First-principles data

crystal  symmetry  functional  result
rhombohedral Ge3Si5  R3m  HSE06  volume of the conventional unit cell (hexagonal axes) 505.8 Å³; number of formula units Z 3
cubic K2LiLaCl6  Fm-3m  PBE  volume of the conventional unit cell (40 atoms) 1205 Å³